Computed values

According to DFT-r2SCAN, orthorhombic Be2PN3 (Cmc21) has a CBM effective mass of 0.57 mₑ.